La2Pd2Ag (P4/mbm) / r²SCAN / plasma frequency along the a axis 3.4 eV / plasma energy along the c axis 3.7 eV
TbPdGa (Pnma) / r²SCAN / plasma frequency along the a axis 4.0 eV / ω$_p$ (E ∥ b) 4.1 eV / plasma energy along the c axis 3.1 eV
Zr6CuTe2 (P-62m) / r²SCAN / free-carrier plasma frequency 2.2 eV / root-mean-square Fermi velocity 0.26 ×10⁶ m/s / density of states at the Fermi level for both spins 0.56 per eV per atom / Eliashberg coupling constant λ 0.29 / electron–phonon transport coupling constant λ$_{tr}$ 0.32 / phonon energy at which the cumulative transport electron-phonon coupling reaches half its total 19 meV
Nb$_6$Zn$_7$ (R$\bar{3}$m) / r²SCAN / free-carrier plasma frequency 2.3 eV / root-mean-square Fermi velocity 0.33 ×10⁶ m/s / Allen–Dynes logarithmically averaged phonon energy 19 meV / coupling-weighted RMS phonon energy 20 meV / λ⟨ω²⟩ 87 meV² / median phonon energy weighted by α²F(ω)/ω 20 meV